First-principles data

With r²SCAN, we obtain for Na$_{2}$ZrO$_{3}$ (Cmmm) an atomic volume of 12.9 Å³/atom.
With r2SCAN+D4, we obtain for kyawthuite (BiSbO$_{4}$) a heat of formation of -1.58 eV/atom.
Calculations on GaPSe$_{4}$ (C2/c) with r2SCAN+rVV10 yield an elastic constant C$_{44}$ of 3.9 GPa, an elastic constant C$_{55}$ of 3.4 GPa, an elastic constant C$_{66}$ of 4.1 GPa, an elastic constant C$_{15}$ of 3.7 GPa, an elastic constant C$_{25}$ of -0.4 GPa and an elastic constant C$_{35}$ of -2.1 GPa.
Calculations on LiAgUBr6 (Pnn2) with r2SCAN+U shifted to the HSE06 gap yield a calculated optical absorption onset relative to E$_{g}$ of 0.09 eV, a lowest photon energy with direct absorption coefficient α$_{dir}$ ≥ 10 μm⁻¹ of 4.00 eV, a direct absorption coefficient at 589 nm of 0.00 per μm and a theoretical maximum power conversion efficiency of a 0.5 μm thick solar cell from direct absorption of 7.6 %.